Calculated properties

InF$_3$ (space group Cmcm, orthorhombic) by r²SCAN => shear modulus 23 GPa, Young's modulus 52 GPa
delta-TaN (space group Fm$\bar{3}$m, cubic) by r²SCAN => shear modulus 117 GPa, Young's modulus 316 GPa, Poisson ratio 0.35, density 15.2 g/cm³, hydrostatic bulk modulus 354 GPa, universal anisotropy index 5.3; vs observed: density 15.6 g/cm³ (δ, fcc); TaN (hcp): Young's modulus 575.6 GPa; TaN (phase not stated): bulk modulus 288 GPa
Ti$_2$Al$_4$C$_5$ (space group R$\bar{3}$m, rhombohedral) by r²SCAN => shear modulus 132 GPa, Young's modulus 324 GPa, Poisson ratio 0.23, density 3.64 g/cm³, hydrostatic bulk modulus 199 GPa, universal anisotropy index 0.13
YbCu4In (space group F-43m) by r²SCAN => shear modulus 50.1 GPa, Young's modulus 130 GPa, Poisson ratio 0.30, density 9.83 g/cm³, hydrostatic bulk modulus 108 GPa, universal anisotropy index 0.20; vs observed: bulk modulus 100 GPa (300 K)
AgAuIn4 (space group P4/mmm) by r²SCAN => shear modulus 20.2 GPa, Young's modulus 54.5 GPa, Poisson ratio 0.35, density 8.86 g/cm³, hydrostatic bulk modulus 60.7 GPa, universal anisotropy index 0.25
ScZr$_2$N$_3$ (space group Immm, orthorhombic) by r²SCAN => shear modulus 173 GPa, Young's modulus 420 GPa, Poisson ratio 0.22, density 6.31 g/cm³, hydrostatic bulk modulus 248 GPa, universal anisotropy index 0.07
Sc2MgHfAs4 (space group P2/m) by r²SCAN => shear modulus 58.5 GPa, Young's modulus 145 GPa, Poisson ratio 0.24, density 6.02 g/cm³, hydrostatic bulk modulus 91.8 GPa, universal anisotropy index 0.30
Ba$_2$IrO$_4$ (space group I4/mmm, tetragonal) by r²SCAN => shear modulus 55 GPa, Young's modulus 143 GPa